Simulation summary

DFT (PBEsol) run on HgCdSn4Pb2Te8 in Fmmm finished: cell volume = 1960 Å³, number of formula units Z = 4, volume per atom = 30.62 Å³